Computed values

CuGa8(BF4)7F4 (P1)
functional: r2SCAN meta-GGA
unit cell volume (48 atoms): 724.3 Å³

Y₂VIr₂Rh (C2/m, No. 12)
functional: PET-OMAD-S (machine-learned potential)
unit cell volume: 207.3 Å³
number of formula units Z: 2
volume per atom: 17.28 Å³

MnGaSi (I4/mmm, No. 139)
functional: r2SCANh
unit-cell volume (Z = 4): 156.6 Å³
volume per atom: 13.05 Å³

RbTlO₂ (I-42d, No. 122)
functional: r2SCAN meta-GGA
volume of the unit cell: 320.8 Å³
number of formula units Z: 4

β-Sn₃N₄
functional: r2SCAN meta-GGA
volume of the unit cell (Z = 2): 233.1 Å³

NaBeP (P6₃/mmc, No. 194)
functional: r2SCAN meta-GGA
conventional cell volume: 102.4 Å³
number of atoms in the cell: 6

magnetite (Fe3O4) (Fd-3m)
functional: B3LYP
volume of the unit cell: 609.3 Å³
number of atoms in the cell: 56

SnSiO₄ (Pmn2₁, No. 31)
functional: MACE-MPA-0 (machine-learned potential)
unit cell volume: 122.7 Å³
number of atoms in the cell: 12

cubic SrTiO3 (Pm-3m)
functional: SevenNet-l3i5 (machine-learned potential)
unit-cell volume: 61.34 Å³
number of formula units Z: 1

GdCu₂NiO₆ (P-1, No. 2)
functional: r2SCAN meta-GGA
cell volume: 129.5 Å³
number of formula units Z: 1

AgZnGaTe₃ (Cm, No. 8)
functional: r2SCAN+rVV10
cell volume V: 353.9 Å³
number of atoms in the cell: 12

V₅Se₄ (C2/m, No. 12)
functional: r2SCAN meta-GGA
cell volume V: 330.8 Å³
number of formula units Z: 2

ZrAuIn2 (P4/mmm)
functional: DFT (PBEsol)
volume of the conventional unit cell: 80.20 Å³
number of atoms in the cell: 4

Si (C2/m, No. 12)
functional: DFT (PBEsol)
volume of the unit cell: 333.4 Å³
number of atoms in the cell: 16

InI₂Br (P1, No. 1)
functional: r2SCAN+rVV10
conventional cell volume: 293.6 Å³
number of formula units Z: 2
volume per atom: 36.70 Å³

HfZrS4 (I41/a)
functional: PET-OMAD-S (machine-learned potential)
unit cell volume: 485.0 Å³
number of atoms in the cell: 24

Y₆Pd₂LiAg₃ (I4mm, No. 107)
functional: GAM
volume of the unit cell (24 atoms): 591.0 Å³

NbPtGe (P6₃mc, No. 186)
functional: r2SCAN+rVV10
cell volume V: 97.57 Å³
number of formula units Z: 2

RbTlBr₄ (I4₁/a, No. 88)
functional: r2SCAN meta-GGA
unit cell volume: 938.4 Å³
number of atoms in the cell: 24
volume per atom: 39.10 Å³

Ca₄Ni₅N₅ (P4/m, No. 83)
functional: r2SCAN+rVV10
unit cell volume: 221.2 Å³
number of formula units Z: 1

Li₇Ba₂CuN₄ (Imm2, No. 44)
functional: r2SCAN meta-GGA
unit cell volume: 408.8 Å³
number of atoms in the cell: 28
volume per atom: 14.60 Å³

ZrPb₄Ge₅ (I-4, No. 82)
functional: PET-OMat-S (machine-learned potential)
volume of the unit cell: 656.5 Å³
number of atoms in the cell: 20

Rb₃AsS₄ (I-43m, No. 217)
functional: DFT-LDA
cell volume: 459.8 Å³
number of formula units Z: 2

Ag₄Zn₂Ga₅ (C2/m, No. 12)
functional: PET-OMAD-S (machine-learned potential)
cell volume V: 357.3 Å³
number of atoms in the cell: 22
volume per atom: 16.24 Å³

zinc-blende SnC (F-43m)
functional: DFT (PBEsol)
unit-cell volume: 127.6 Å³
number of atoms in the cell: 8
volume per atom: 15.95 Å³

Ga3AsSb2 (P-3m1)
functional: OFR2
cell volume V: 129.6 Å³
number of atoms in the cell: 6

Ge₂AlGa₃O₈ (P1, No. 1)
functional: DFT (PBEsol)
cell volume: 201.0 Å³
number of formula units Z: 1

LiH4WNS4 (I-4)
functional: rev-vdW-DF2
cell volume: 371.1 Å³
number of formula units Z: 2

Hf₄ZrTiN₄O₆ (Cm, No. 8)
functional: MACE-MPA-0+D3(BJ) (machine-learned potential)
volume of the conventional unit cell: 438.7 Å³
number of formula units Z: 2

Cr₃Si (Fm-3m, No. 225)
functional: SevenNet-0 (machine-learned potential)
cell volume V (16 atoms): 180.6 Å³

Zn₃P₂S₈ (P-4n2, No. 118)
functional: HSEsol
unit cell volume: 544.4 Å³
number of formula units Z: 2
volume per atom: 20.94 Å³

Cd₄Nb₂O₉ (P3c1, No. 158)
functional: r2SCAN meta-GGA
unit cell volume (30 atoms): 382.8 Å³